| compound | space group | case | functional | remark | result |
|---|---|---|---|---|---|
| Nb2MoO6 | C2/m | - | r2SCAN+U | - | energy above the ground-state hull 85 meV atom⁻¹; volumetric mass density 6.39 g/cm³ |
| RbCrUO6(NO3) | P2_1/c | - | r2SCAN | - | single-crystal elastic constant C11 22.8 GPa; single-crystal elastic constant C12 15.9 GPa; single-crystal elastic constant C13 18.9 GPa; single-crystal elastic constant C22 36.4 GPa; single-crystal elastic constant C23 11.6 GPa; single-crystal elastic constant C33 45.4 GPa |
| SrSc2ZrO6 | P4/mmm | - | HSE06 | doubtful | calculated band-gap energy 2.6 eV |
| (10-11)-oriented Nb2PtGa3 surface | P6_3/mmc | top layer half a plane of Pt, then 2 Ga | r2SCAN | - | mean of the two principal surface stresses (tension positive) 1.9 N/m |